DFT results

Task: estimate the DFT (r2SCAN) result for BS4Sc5 (I4/m, no. 87).
Answer: bulk modulus 102 GPa

Task: estimate the r2SCAN+rVV10 result for AlSb3Se6 (P21/m).
Answer: cell volume per atom 27.8 Å³ per atom

Task: estimate the hybrid DFT (HSE06) result for CoH4Yb (Cmcm, no. 63).
Answer: computed single-spin-channel band gap 4.26 eV

Task: estimate the r2SCAN+SOC result for AlF5LiNa (C2/c, no. 15).
Answer: SOC-induced valence-band spin splitting 0.00 meV, valence-band spin-splitting constant 0.00 eV Å, conduction-band spin splitting 0.00 meV and spin-splitting parameter α of the conduction band 0.00 eV Å

Q: What does optPBE-vdW give for CoGeTi (Pnma, no. 62)?
A: The mean density of states in a window of roughly ±0.4 eV centred on EF is 0.765 states/eV per atom.

Q: What does hybrid DFT (HSE06) give for the (101) surface of Zr5MoRh4 (P4/mmm) (12.9 Å film)?
A: The computed band gap is 0.00 eV.

Task: estimate the DFT (r2SCAN) result for BaSn3Zn (I4mm, no. 107).
Answer: interband ε2 averaged over 800–2500 nm 16

Q: What does DFT (r2SCAN) give for Al3C3Cr2Mo4 (C2/c, no. 15)?
A: The ωp is 2.47 eV, the vF,rms is 2.69 ×10⁵ m/s, the ρ0 × λ is 23.8 ×10⁻¹⁶ Ω m², the lowest Drude plasma frequency is 2.01 eV, the ωp,max is 2.76 eV and the product of resistivity and electron mean free path along the most favourable axis is 21.0 ×10⁻¹⁶ Ω m².

Task: estimate the r2SCAN+rVV10 with HSE06 band edges result for SnSe(100) (Pnma) covered by rhombohedral RbSmS2(10-14) (remark: 4f levels left out).
Answer: VBO (RbSmS2 relative to SnSe) -1.33 eV and CBO (RbSmS2 relative to SnSe) 0.78 eV

Task: estimate the DFT (r2SCAN) result for Ag2Sc5 (Ibam, no. 72).
Answer: resistivity–mean free path product along the worst axis 50.5 ×10⁻¹⁶ Ω m² and current spin polarization 19 %

Q: What does SevenNet-l3i5+D3(BJ) (machine-learned potential) give for substitutional bismuth on the cadmium site (Bi_Cd) in perovskite cadmium metastannate (1 in 8)?
A: The ΔE_sub is 0.17 eV.

Task: estimate the DFT (r2SCAN) result for the 2p core orbital of silicon in full-Heusler Co2MnSi (reference: silicon, in space group 227).
Answer: binding energy EB (EF = 0) 99.39 eV, binding energy shift ΔEB 0.60 eV, core-level shift in the initial-state approximation 0.69 eV and final-state contribution to the core-level shift -0.09 eV

Task: estimate the DFT (r2SCAN) result for ZrB2 on Ge(110).
Answer: interfacial energy 1.48 J/m²

Task: estimate the DFT (r2SCAN) result for LiNO3Y3 (Pm-3m, no. 221).
Answer: net spin moment 0.00 μB/atom

Q: What does hybrid DFT (HSE06) give for a complex of substitutional chlorine on the oxygen site and substitutional germanium on the aluminum site (Cl_O–Ge_Al) in alpha-aluminum(III) oxide (R-3c, no. 167)?
A: The metastable (2+/+) double donor level above the valence band is 4.96 eV, the metastable (2+/+) double donor level below the conduction band is 3.15 eV, the metastable (+/0) donor level above the valence band is 4.46 eV and the metastable (+/0) donor level below the conduction band is 3.64 eV.

Q: What does r2SCAN+D3(BJ)-ATM+SOC give for AsGeLa2Pd2 (P-6m2, no. 187)?
A: The mean density of states in a window of roughly ±0.2 eV centred on EF is 0.534 states/eV per atom.

Q: What does DFT (r2SCAN) give for Ca3Sc2HfAs6 (C2/m)?
A: The modulus of the hafnium nuclear quadrupole coupling e²Qq/h is 87.4 MHz and the highest-frequency Hf NQR line is 18.7 MHz.

Task: estimate the DFT (LDA) result for hafnium triselenide (HfSe3) (Cmcm, no. 63) (remark: doubtful: it includes the strain energy of another functional's geometry).
Answer: formation energy per atom -1.03 eV/atom

Q: What does MACE-MPA-0 (machine-learned potential) give for AlHf4Pb (I422, no. 97)?
A: The bulk modulus is 112 GPa.

Task: estimate the DFT (r2SCAN) result for B6TaZr2 (P6/mmm, no. 191).
Answer: Fermi-level DOS projected onto Zr 4d orbitals (per eV per Zr atom) 0.38, Fermi-level DOS projected onto Ta 5d orbitals (per eV per Ta atom) 0.53 and Fermi-level DOS projected onto B 2p orbitals (per eV per B atom) 0.076

Q: What does DFT (r2SCAN) give for FeMn2Pd5 (I4/mmm, no. 139)?
A: The absorptive part of the interband relative permittivity at 3 eV is 17 and the absorptive part of the interband relative permittivity at 5 eV is 5.7.

Q: What does DFT (r2SCAN) give for SiTaV (P-62m, no. 189)?
A: The DOS at EF is 0.24 per eV per atom.

Q: What does hybrid DFT (HSE06) give for the (110) surface of LuYO3 (C2) (ending in Lu3O3 over YO3, from the bulk band edges)?
A: The surface electron affinity is 0.40 eV.

Q: What does DFT (r2SCAN) give for BN2Ti4 (Cmcm, no. 63)?
A: The stiffness coefficient c11 is 403 GPa, the stiffness coefficient c12 is 158 GPa, the stiffness coefficient c13 is 126 GPa, the stiffness coefficient c22 is 388 GPa, the stiffness coefficient c23 is 151 GPa and the stiffness coefficient c33 is 432 GPa.

Q: What does r2SCAN+U give for MgNiO8P2Sr (P-1, no. 2)?
A: The bulk modulus is 82 GPa.

Q: What does DFT (r2SCAN) give for TiZn3Zr5 (P63/mcm, no. 193)?
A: The DOS at EF is 0.57 per eV per atom.

Task: estimate the r2SCAN+SOC result for mobile holes (h⁺) in AgBO4Zn2 (I-42m, no. 121) (remark: The undoped crystal's own electrons and holes change the coefficient by 10 μV/K or more up to 10¹⁹ per cm³ at 900 K, and the second set's often at heavier doping and lower temperature too. Those values hang on the gap, and on giving electrons and holes the same relaxation time. r2SCAN usually makes a gap too narrow. HSE06 gives these bands a gap of 2.09 eV).
Answer: S (300 K, doping 1e+18 cm⁻³) 685 μV K⁻¹, S (300 K, doping 1e+19 cm⁻³) 488 μV K⁻¹, S (300 K, doping 1e+20 cm⁻³) 295 μV K⁻¹ and S (300 K, doping 1e+21 cm⁻³) 129 μV K⁻¹

Task: estimate the DFT (r2SCAN) result for GeNiZr (Pnma, no. 62).
Answer: bulk modulus 163 GPa

Task: estimate the DFT (r2SCAN) result for TmIr2 (Fd-3m).
Answer: formation energy per atom -0.93 eV/atom

Task: estimate the hybrid DFT (HSE06) result for a complex of substitutional beryllium on the aluminum site and substitutional beryllium on the aluminum site (Be_Al–Be_Al) in aluminium arsenide (AlAs).
Answer: (0/-) acceptor level above the valence band 0.34 eV, (0/-) acceptor level below the conduction band 1.76 eV, (-/2-) double acceptor level above the valence band 0.40 eV and (-/2-) double acceptor level below the conduction band 1.69 eV

Q: What does DFT (r2SCAN) give for Ba2SrUO6 (P21/c)?
A: The rms vibrational amplitude of Ba in the a direction at 298 K is 0.095 angstrom, the r.m.s. amplitude of vibration of barium parallel to the b axis at 298 K is 0.099 angstrom, the rms thermal displacement of Ba atoms parallel to c at 298 K is 0.097 angstrom, the rms vibrational amplitude of Sr in the a direction at 298 K is 0.080 angstrom, the r.m.s. amplitude of vibration of strontium parallel to the b axis at 298 K is 0.079 angstrom and the rms thermal displacement of Sr atoms parallel to c at 298 K is 0.083 angstrom.

Task: estimate the hybrid DFT (HSE06) result for LaMoO4 (I41/a, no. 88).
Answer: high-frequency relative permittivity 4.44, RI 2.11, birefringence 0.028, reflectance R (hν < Eg) 0.127 and electronic polarizability αe 10.9 Å³ per formula unit